Calculated properties

Formula & Symmetry & Theory & Result \\
\hline
PbTiN2 & Ima2, orthorhombic & PET-OMat-S (machine-learned potential) & unit cell volume 260.5 Å³; number of atoms in the cell 16 \\
Ti6WO12 & R-3, rhombohedral & GGA-PBEsol & cell volume (hexagonal axes, Z = 3) 579.3 Å³; volume per atom 10.16 Å³ \\
SnSSe & P3m1 & PET-MAD-S 1.6+D3(BJ) (machine-learned potential) & unit-cell volume 146.7 Å³; number of formula units Z 2 \\
Ba2Ag & P-3m1 & SevenNet-l3i5 (machine-learned potential) & unit cell volume (3 atoms) 148.9 Å³ \\
CsCl-type CoGa & - & GGA-PBE & cell volume V 23.96 Å³; number of atoms in the cell 2 \\
MoGa4 & Immm, orthorhombic & GGA-PBEsol & unit cell volume 168.5 Å³; number of formula units Z 2 \\
HfVN2 & P-6m2, hexagonal & r²SCAN & cell volume V 40.33 Å³; number of atoms in the cell 4 \\
Ti3W3Al2C4 & P3m1, trigonal & r²SCAN & unit-cell volume (Z = 1) 146.1 Å³; volume per atom 12.17 Å³ \\
Na2Nb3Tc3Te6 & P-6, hexagonal & r2SCAN+rVV10 & cell volume (Z = 1) 343.7 Å³; volume per atom 24.55 Å³ \\
OsAl2 & I4/mmm, tetragonal & r²SCAN & conventional cell volume (Z = 2) 82.86 Å³ \\
LiFeCl6 & P-1, triclinic & GGA-PBEsol & unit-cell volume 160.0 Å³; number of formula units Z 1 \\
Sr3Pa2PuP6 & C2/m, monoclinic & r2SCAN+rVV10 & cell volume 616.3 Å³; number of atoms in the cell 24 \\
Gd3MnO7 & Cmcm, orthorhombic & r²SCAN & unit cell volume 547.4 Å³; number of formula units Z 4 \\
HfPd4Au & F-43m, cubic & HSE06 & unit-cell volume 393.8 Å³; number of atoms in the cell 24; volume per atom 16.41 Å³ \\
SnGeS2Se2 & Cm & HSE06+D3 & cell volume 279.3 Å³; number of formula units Z 2 \\
ZrCrSi & I4/mmm & r²SCAN & unit cell volume (Z = 4) 198.6 Å³ \\